MnGeO (Pmn2<sub>1</sub>) by r2SCAN => DOS at the Fermi level 0.18 per eV per atom